Computed values

[MS0] NbMoSnC in P-3m1: conventional cell volume (8 atoms) = 120.7 Å³